{"formula": "PdSr2Zn2", "sg": "No. 12", "xc": "DFT-r2SCAN", "permittivity at 633 nm (ε1)": -7.4, "permittivity at 633 nm (ε2)": 11}
{"formula": "ordered In0.25Ga0.75P0.75Sb0.25", "sg": "No. 156", "xc": "PET-MAD-S 1.6 (machine-learned potential)", "shear modulus (Hill average) [GPa]": 36.99, "Young's modulus (Hill average) [GPa]": 93.48, "elastic constant C11 [GPa]": 115.5, "elastic constant C12 [GPa]": 45.15, "elastic constant C13 [GPa]": 30.83, "elastic constant C33 [GPa]": 149.2}
{"formula": "CGe5Si2", "sg": "No. 35", "case": "at 16 GPa", "xc": "PET-OMat-S (machine-learned potential)", "volume [Å³/atom]": 17}
{"formula": "N2O3Zr3", "sg": "No. 8", "case": "at 300 K", "xc": "DFT-r2SCAN", "frequency below which heat is carried in 100 nm grains (50%) [cm-1]": 97, "frequency below which heat is carried in 100 nm grains (90%) [cm-1]": 250}
{"formula": "YMnFe4", "sg": "F-43m", "xc": "DFT-r2SCAN", "volume [Å³/atom]": 15}
{"formula": "CrFePt6", "sg": "No. 123", "xc": "DFT-r2SCAN", "sizes of spin moments (with spin-orbit coupling, Cr) [μB]": 3.27, "sizes of spin moments (with spin-orbit coupling, Fe) [μB]": 3.52}
{"formula": "amorphous aluminum strontium titanium oxide (Sr/(Al+Sr+Ti) = 0.32, Ti/(Al+Sr+Ti) = 0.18)", "xc": "r2SCAN+rVV10", "remark": "a learned potential made the glass", "harmonic heat capacity (100 K) [J/(g K)]": 0.244, "harmonic heat capacity (150 K) [J/(g K)]": 0.364, "harmonic heat capacity (200 K) [J/(g K)]": 0.460, "harmonic heat capacity (250 K) [J/(g K)]": 0.535, "harmonic heat capacity (300 K) [J/(g K)]": 0.593, "harmonic heat capacity (400 K) [J/(g K)]": 0.672}
{"formula": "GeLaMg", "sg": "No. 129", "case": "(100) facet, GeLaMg termination above GeLaMg", "xc": "DFT-r2SCAN", "work function [eV]": 3.2}
{"formula": "InSb2Zn", "sg": "No. 122", "xc": "r2SCAN+rVV10", "shear modulus [GPa]": 6.4, "Young's modulus [GPa]": 18.4, "Poisson ratio": 0.44, "density [g/cm³]": 5.73, "hydrostatic bulk modulus [GPa]": 48.4, "universal anisotropy index": 2.0}
{"formula": "Ag(100)/single-layer PtSe2 contact", "xc": "r2SCAN+rVV10", "unrelaxed work of separation [J/m²]": 0.902, "spacing [Å]": 2.517, "work function of the contact [eV]": 4.349}
{"formula": "Li3Lu3SSe5", "sg": "No. 8", "xc": "PET-MAD-S 1.6 (machine-learned potential)", "shear modulus (Hill average) [GPa]": 31.51, "Young's modulus (Hill average) [GPa]": 76.98, "highest zone-centre vibration of the computed cell [cm⁻¹]": 266.8, "energy of mixing from LiLuS2 and LiLuSe2 in the R-3m structure [meV/atom]": 3.148, "Poisson's ratio (Hill average)": 0.222, "longitudinal speed of sound in a polycrystal [km/s]": 3.757}
{"formula": "Co4Fe", "sg": "No. 12", "xc": "DFT-r2SCAN", "bulk modulus [GPa]": 203}